DFT results

| Formula | Space group | System | Method | Result |
|---|---|---|---|---|
| EuSe2 | I4/mcm | - | PBE0 | calculated energy gap 1.81 eV |
| Gd$_{7}$YO$_{12}$ | I2$_{1}$2$_{1}$2$_{1}$ | temperature: 300 K | r2SCAN meta-GGA | lattice thermal conductivity 9.1 W/m·K; phonon thermal conductivity of the isotopically pure crystal 9.2 W/m·K; lattice thermal conductivity κ$_{L}$ for 100 nm grains 4.2 W/m·K; phonon thermal diffusivity 4.2 mm²/s; ρc_v 2.20 MJ/(m³ K); heat-capacity-weighted anharmonic linewidth (% of frequency) 1.5 |
| Li3Ni4Ge4 | I-43m | - | r2SCAN meta-GGA | imaginary part of the interband dielectric function at 3 eV 10; imaginary part of the interband dielectric function at 5 eV 5.5 |
| InAg$_{2}$Sb | P4/mmm | - | PET-OMAD-S (machine-learned potential) | formation energy per atom 0.17 eV/atom |